Computed values

Ti5Ta2N8 [R-3m] by r2SCAN => cell volume (hexagonal axes) 441.0 Å³, number of atoms in the cell 45, volume per atom 9.800 Å³
monoclinic NH4ZrF5·H2O [P21/c, no. 14] by r2SCAN+rVV10 => volume of the unit cell 515.2 Å³, number of atoms in the cell 56
cubic Rb3TaTe4 (rubidium tantalum telluride) [I-43m, no. 217] by BEEF-vdW => unit cell volume (16 atoms) 730.2 Å³, volume per atom 45.64 Å³
rhombohedral RbLi2As (rubidium lithium arsenide) [R-3m, no. 166] by PBEsol => unit cell volume (hexagonal axes) 298.8 Å³, number of formula units Z 3
rhombohedral intermetallic NiAgCu3 [R3m, no. 160] by PBEsol => unit cell volume (hexagonal axes, Z = 3) 184.5 Å³
Mg2Cd2SeS3 [Imm2] by PET-OMAD-S (machine-learned potential) => volume of the conventional unit cell 309.7 Å³, number of formula units Z 2
hexagonal Sr2Ga2I (strontium gallium iodide) [P63/mmc, no. 194] by r2SCAN+rVV10 => unit cell volume 302.3 Å³, number of atoms in the cell 10
cubic intermetallic Hf2MoPt [Fm-3m, no. 225] by PBEsol => unit cell volume 278.7 Å³, number of atoms in the cell 16
h-TiAl2 by MACE-MPA-0 (machine-learned potential) => unit-cell volume (12 atoms) 189.1 Å³, volume per atom 15.76 Å³
monoclinic intermetallic Au4Ag2Cd3 [C2/m, no. 12] by HSE06 => conventional cell volume (18 atoms) 331.9 Å³
tetragonal intermetallic HfZrIn [I4mm, no. 107] by r2SCAN => volume of the conventional unit cell (6 atoms) 134.3 Å³, volume per atom 22.38 Å³
orthorhombic intermetallic TiMo2 [Cmmm, no. 65] by PBEsol => volume of the conventional unit cell 183.2 Å³, number of atoms in the cell 12, volume per atom 15.27 Å³
tetragonal intermetallic AgIr2Cu [P4/mmm, no. 123] by r2SCAN => unit cell volume (4 atoms) 57.54 Å³, volume per atom 14.38 Å³
C15 ZrZn2 by r2SCAN+D3 => conventional cell volume 389.8 Å³, number of atoms in the cell 24
rhombohedral Zr3O (zirconium oxide) [R-3m, no. 166] by r2SCAN => unit cell volume (hexagonal axes) 652.0 Å³, number of atoms in the cell 36
Cs3K2AuBi2 [R-3m] by r2SCAN => volume of the conventional unit cell (hexagonal axes, Z = 3) 1040 Å³
beta′-AgZn by r2SCAN => cell volume 31.09 Å³, number of atoms in the cell 2
trigonal CdZn2O3 (cadmium zinc oxide) [P3m1, no. 156] by r2SCAN => cell volume (6 atoms) 79.57 Å³
Y2PtP [Amm2] by BEEF-vdW => volume of the unit cell 174.7 Å³, number of atoms in the cell 8
chalcopyrite magnesium silicon arsenide by HSE06 => unit cell volume 373.1 Å³, number of atoms in the cell 16
Gd6TeO12 [R-3] by PBEsol => unit cell volume (hexagonal axes, Z = 3) 794.6 Å³, volume per atom 13.94 Å³
Ni9Bi [I4/mmm] by r2SCAN => unit cell volume 513.6 Å³, number of atoms in the cell 40, volume per atom 12.84 Å³
tetragonal intermetallic ScMnCu4In2 [P4/mmm, no. 123] by r2SCAN => unit-cell volume 123.8 Å³, number of formula units Z 1
monoclinic Y4Sn3Si5 (yttrium tin silicide) [C2, no. 5] by PBEsol => conventional cell volume 535.9 Å³, number of atoms in the cell 24